Simulation summary

SevenNet-l3i5 (machine-learned potential) predicts that La3TiAl2O9 (space group P4/mmm) has a volume of the unit cell of 173.4 Å³ and a number of atoms in the cell of 15. MACE-MPA-0 (machine-learned potential) gives Pd3Al (space group P63/mmc) a volume of the unit cell of 119.7 Å³ and a number of formula units Z of 2. AM05 predicts that TiHfTaNbO8 (space group P-1) (remark: doubtful) has a volume of the unit cell (12 atoms) of 139.3 Å³ and a volume per atom of 11.61 Å³. GGA-PBEsol predicts that KCdF2Br (space group P4/mmm) has a volume of the unit cell of 107.4 Å³ and a number of atoms in the cell of 5. PET-MAD-S 1.6 (machine-learned potential) predicts that InBP2 (space group P3m1) has a volume of the unit cell (4 atoms) of 72.56 Å³. SevenNet-0 (machine-learned potential) predicts that Pb2ZrTiO6 (space group P4/mmm) has a volume of the unit cell (10 atoms) of 138.0 Å³. r²SCAN gives Ce2Pt2In (space group P4/mbm) a volume of the unit cell of 235.5 Å³, a number of formula units Z of 2 and a volume per atom of 23.55 Å³. GGA-PBEsol predicts that Cu2InSeS2 (space group Cc) has a volume of the unit cell (24 atoms) of 489.3 Å³.